DFT results

cubic La-Pb compound LaPb₃ (Pm-3m, no. 221) | rSCAN (remark: doubtful: it includes the strain energy of another functional's geometry) | ΔEf -0.54 eV per atom [expt.: formation enthalpy = -49.18 kcal/mol (AuCu3 type, 298 K, DTA)]